Task: estimate the r2SCAN result for Tc₃Rh [No. 194].
Answer: magnetic moment 0.00 μB/formula unit

Q: What does r2SCAN give for YAu3 [Pmmn]?
A: The magnetic moment is 0.00 μB/formula unit.

Q: What does r2SCAN give for AgBO2 [I-4m2]?
A: The magnetic moment is 0.00 μB/formula unit.

Task: estimate the r2SCAN+rVV10 result for SrAcBi₆ [No. 123].
Answer: magnetic moment 0.00 μB/formula unit

Q: What does r2SCAN+U give for VSbO₅ [No. 62]?
A: The magnetic moment is 0.00 μB/formula unit.

Q: What does PBEsol give for MnPd₂ [No. 62]?
A: The magnetic moment is 0.00 μB/formula unit.

Task: estimate the r2SCAN+rVV10 result for Ir₂WO₇ [No. 14] (remark: the magnetic order is undecided).
Answer: magnetic moment 0.00 μB/formula unit

Task: estimate the PBEsol result for Hf₄WMn₅ [No. 123] (remark: doubtful; another spin order may be lower).
Answer: magnetic moment 1.77 μB/formula unit

Task: estimate the r2SCAN result for trigonal Cs₃Bi₂Cl₉.
Answer: magnetic moment 0.00 μB/formula unit

Task: estimate the HSE06 result for Ta₃Ti₂N₅ [No. 187] (remark: another spin order may be lower).
Answer: magnetic moment 1.92 μB/formula unit

Q: What does PBE give for Mn₃Cu₃GeAs₂ [No. 189]?
A: The magnetic moment is 0.00 μB/formula unit.

Q: What does r2SCAN give for Cu2CdGeTe2S2 [Pmn21]?
A: The magnetic moment is 0.00 μB/formula unit.

Q: What does r2SCAN+U give for NaFeF₃ [No. 63]?
A: The magnetic moment is 0.00 μB/formula unit.

Task: estimate the r2SCAN result for NaAgCl₂ [No. 123].
Answer: magnetic moment 0.00 μB/formula unit

Task: estimate the HSE06 result for Ba₃Ti₂S₆ [No. 139] (remark: other calculations of this phase find no net moment).
Answer: magnetic moment 1.92 μB/formula unit

Q: What does PBEsol give for Pd2MnSn [Fm-3m]?
A: The magnetic moment is 4.11 μB/formula unit.

Task: estimate the PBEsol result for Hf4Zr4Ir4CoNi3 [P-43m] (remark: another spin order may be lower).
Answer: magnetic moment 0.86 μB/formula unit

Q: What does PBE give for BaFe₂O₄ [No. 82]?
A: The magnetic moment is 0.00 μB/formula unit.

Task: estimate the PBE result for Mn₇O₁₂ [No. 2].
Answer: magnetic moment 0.00 μB/formula unit

Q: What does r2SCAN+D4 give for MoO₃ [No. 14]?
A: The magnetic moment is 0.00 μB/formula unit.

Task: estimate the TPSS result for Co₂AgAl₃ [No. 156] (remark: doubtful: the run may have ended in a false, metastable or unconverged electronic or spin state; another spin order may be lower).
Answer: magnetic moment 0.68 μB/formula unit

Q: What does r2SCAN give for BaY2Si2O8 [P3]?
A: The magnetic moment is 0.00 μB/formula unit.

Q: What does r2SCAN+rVV10 give for CsNiP [No. 63]?
A: The magnetic moment is 0.00 μB/formula unit.

Q: What does r2SCAN give for Ti₃NbC₄ [No. 65]?
A: The magnetic moment is 0.00 μB/formula unit.

Q: What does r2SCAN+U give for Fe₃Sb(PO₄)₄ [No. 6]?
A: The magnetic moment is 0.00 μB/formula unit.

Task: estimate the r2SCAN result for BaCoZnAs₂ [No. 119].
Answer: magnetic moment 0.00 μB/formula unit

Task: estimate the PBEsol result for V4GaS8 [F-43m].
Answer: magnetic moment 4.68 μB/formula unit

Task: estimate the LDA result for Fe₆Ga₂N [No. 123].
Answer: magnetic moment 8.90 μB/formula unit

Q: What does optPBE-vdW give for SrMn₂C₂ [No. 139] (remark: other calculations of this phase find no net moment)?
A: The magnetic moment is 3.32 μB/formula unit.

Task: estimate the r2SCAN result for La₄CoGa [No. 15].
Answer: magnetic moment 0.79 μB/formula unit

Q: What does r2SCAN+U give for Li₂FeInO₄ [No. 119]?
A: The magnetic moment is 0.00 μB/formula unit.

Q: What does r2SCAN give for Fe₂Co [No. 12]?
A: The magnetic moment is 7.33 μB/formula unit.